Calculated properties

According to r2SCAN+D3, BeCH$_4$Cl$_2$ (Ama2) has a volume of 14.0 Å³/atom.